| Compound | Symmetry | Theory | C_v(50 K) [J/(mol K)] | C_v(100 K) [J/(mol K)] | C_v(200 K) [J/(mol K)] | C_v(298 K) [J/(mol K)] | C_v(600 K) [J/(mol K)] | C_v(1000 K) [J/(mol K)] |
|---|---|---|---|---|---|---|---|---|
| Pd5ZnP | P4/mmm, #123 | r2SCAN | 56.0 | 115.5 | 154.7 | 164.5 | 172.2 | 173.6 |
| AgCuFeF6 | C2/c, #15 | r2SCAN+U | 52.2 | 106.2 | 167.4 | 193.5 | 216.0 | 221.4 |
| BaSr4Fe5O15 | P4/mmm | r2SCAN+U | 75 | 238 | 447 | 530 | 598 | 615 |
| CsErSiS4 | P212121, #19 | r2SCAN+rVV10 | 51.8 | 95.9 | 137.2 | 154.0 | 168.7 | 172.2 |